First-principles data

| formula | space group | case | functional | remark | result |
|---|---|---|---|---|---|
| ZrPt₂Se₆ | C2/m | - | PET-MAD-S 1.6+D3(BJ) (machine-learned potential) | without LO-TO splitting | highest zone-center phonon 234 cm⁻¹ |
| RbCdPuBr₆ | P3̄1c | - | r²SCAN+U | - | site moments (Pu) 4.81 μB |
| RbAlThS₄ | P2₁/m | - | r²SCAN+rVV10 | - | mean Bader charge (Rb) 0.85 e; mean Bader charge (Al) 2.35 e; mean Bader charge (Th) 2.40 e; mean Bader charge (S) -1.40 e |
| NH4NaPO3F·H2O | Pc | electrons | HSE06 with spin–orbit coupling | - | Seebeck coefficient at 900 K (doping 1e+18 per cm³) -553 μV/K; Seebeck coefficient at 900 K (doping 1e+19 per cm³) -356 μV/K; Seebeck coefficient at 900 K (doping 1e+20 per cm³) -171 μV/K |
| TiAlCu₃ | R3̄m | R3̄m chemical order, 57% hetero-pairs | GGA-PBEsol | - | volume 13.0 Å³ per atom |
| U₂Fe₁₂P₇ | P6̄ | - | r²SCAN | - | nearest neighbours (Fe–P) 2.15 Å; nearest neighbours (U–P) 2.87 Å |
| La₃BeVS₇ | P6₃ | - | r²SCAN | - | quadrupole coupling size (Be) 0.046 MHz; highest NQR line (Be) 0.023 MHz; field gradient Vzz (V) 3.10 ×10²¹ V/m²; field gradient's asymmetry (V) 0.72; quadrupole coupling size (V) 3.90 MHz; highest NQR line (V) 0.789 MHz |
| Rb₂PdC₂ | P3̄m1 | - | r²SCAN | - | shear modulus 14.3 GPa; Young's modulus 37.6 GPa; Poisson ratio 0.32; density 3.78 g/cm³; hydrostatic bulk modulus 26.2 GPa; universal anisotropy index 12 |